According to r²SCAN, HoPS$_{4}$ (I4$_{1}$/acd, #142) has a G-modulus of 26.0 GPa, an elastic modulus of 65.7 GPa, a Poisson's ratio σ of 0.26, a density ρ of 3.96 g/cm³, a bulk modulus under hydrostatic loading of 45.7 GPa and a universal anisotropic index of 0.27. According to r²SCAN+rVV10, Sr$_{2}$MgO$_{2}$Te (P4/mmm, #123) has a G-modulus of 51 GPa and an elastic modulus of 123 GPa. At the r²SCAN level, ZnHf2O5 (Cc) shows a G-modulus of 67 GPa and an elastic modulus of 175 GPa. According to r²SCAN, RhCuAl$_{2}$ (Cmme, #67) has a G-modulus of 102 GPa and an elastic modulus of 256 GPa. At the r²SCAN level, Ni$_{3}$PtN (Pm$\bar{3}$m, #221) shows a G-modulus of 81.4 GPa, an elastic modulus of 219 GPa, a Poisson's ratio σ of 0.35, a density ρ of 11.9 g/cm³, a bulk modulus under hydrostatic loading of 238 GPa and a universal anisotropic index of 0.32. According to r²SCAN, Ti$_{3}$Mo$_{2}$Pd (P4/mmm, #123) has a G-modulus of 31.1 GPa, an elastic modulus of 88.2 GPa, a Poisson's ratio σ of 0.42, a density ρ of 7.80 g/cm³, a bulk modulus under hydrostatic loading of 175 GPa and a universal anisotropic index of 2.2. At the r²SCAN level, ZnGeAs$_{2}$ (R3m, #160) shows a G-modulus of 33.1 GPa, an elastic modulus of 84.9 GPa, a Poisson's ratio σ of 0.28, a density ρ of 5.25 g/cm³, a bulk modulus under hydrostatic loading of 65.2 GPa and a universal anisotropic index of 0.55. As measured, ZnGeAs2 (chalcopyrite, I-42d) has a density of 5.32 g/cm³. At the r²SCAN+rVV10 level, KLaS2 (R-3m) shows a G-modulus of 26 GPa and an elastic modulus of 64 GPa. According to r²SCAN, Ca$_{3}$Ga$_{2}$Ge$_{2}$ (C2/m, #12) has a G-modulus of 35.8 GPa, an elastic modulus of 86.7 GPa, a Poisson's ratio σ of 0.21, a density ρ of 3.99 g/cm³, a bulk modulus under hydrostatic loading of 48.5 GPa and a universal anisotropic index of 0.52. At the r²SCAN level, MnCoGe (P6$_{3}$mc, #186) shows a G-modulus of 61 GPa and an elastic modulus of 158 GPa. At the r²SCAN+rVV10 level, C$_{5}$H$_{4}$O$_{2}$N$_{2}$ (P2$_{1}$/m, #11) shows a G-modulus of 12.1 GPa, an elastic modulus of 30.6 GPa, a Poisson's ratio σ of 0.27, a density ρ of 1.69 g/cm³, a bulk modulus under hydrostatic loading of 15.9 GPa and a universal anisotropic index of 14. At the PBEsol level, BaZn$_{2}$Sb$_{2}$ (Pnma, #62) shows a G-modulus of 22 GPa and an elastic modulus of 58 GPa.